Calculated properties

Calculations on Zr2TiGa2 (Immm) with DFT (r2SCAN) yield a Neel temperature of 182 K, a mean field temperature of 268 K, a Curie Weiss temperature of 219 K and a magnon bandwidth of 387 meV.